{"compound": "Ba₄MnGa₂S₆F₄", "space_group": "Cmce", "method": "DFT (r2SCAN)", "elastic constant (C44) [GPa]": 29.2, "elastic constant (C55) [GPa]": 29.5, "elastic constant (C66) [GPa]": 30.2}
{"compound": "Yb₂Zn₃Ge₃", "space_group": "C2/m", "method": "DFT (r2SCAN)", "elastic constant (C11) [GPa]": 140, "elastic constant (C12) [GPa]": 32.3, "elastic constant (C13) [GPa]": 36.9, "elastic constant (C22) [GPa]": 143, "elastic constant (C23) [GPa]": 48.9, "elastic constant (C33) [GPa]": 129}
{"compound": "CaPt₂Zn₅", "space_group": "Immm", "method": "DFT (r2SCAN)", "elastic constant (C44) [GPa]": 18.4, "elastic constant (C55) [GPa]": 31.3, "elastic constant (C66) [GPa]": 31.3}
{"compound": "La₂Mg₃Ni₂In", "space_group": "Cm", "method": "DFT (r2SCAN)", "elastic constant (C11) [GPa]": 107, "elastic constant (C12) [GPa]": 35.6, "elastic constant (C13) [GPa]": 37.6, "elastic constant (C22) [GPa]": 82.2, "elastic constant (C23) [GPa]": 53.2, "elastic constant (C33) [GPa]": 82.0}